Computed values

ScNi2Zn (space group I4/mmm) was studied in r2SCAN meta-GGA, where its zinc electric field gradient (EFG) asymmetry parameter equals 0.00, its magnitude of the Zn quadrupole coupling constant equals 0.407 MHz and its maximum zinc nuclear quadrupole resonance (NQR) frequency equals 0.122 MHz. Within r2SCAN meta-GGA, Sc2MgRh5Si2 (space group P4/mbm) is found to have a silicon electric field gradient (EFG) asymmetry parameter of 0.49.